Computed values

1. MgSn2O5 (space group No. 63), temperature: 300, carriers: electrons, doping: 19: AMSET in r²SCAN with spin-orbit coupling μe (AMSET, 300 K) 170 cm²/(V s), n-type Seebeck coefficient S (10¹⁹ cm⁻³, 300 K, AMSET) -131 μV K⁻¹, maximum n-type power factor at 300 K (AMSET) 3.4 μW/(cm K²)